Calculated properties

Calculations on PbGeSi2O8 (#71) with r2SCAN meta-GGA yield a cell volume per atom of 9.6 Å^3/atom.